HSE06 run on Cu2Hf3PtZn3 (space group P-62m, No. 189), (10-10)-oriented surface, 17.7 Å film finished: calculated band gap = 0.00 eV